First-principles data

eitelite Na2Mg(CO3)2, temperature: 300 by Boltzmann equation in PBEsol → average phonon thermal conductivity at 300 K from Boltzmann transport with the PBEsol functional 2.70 W/m-K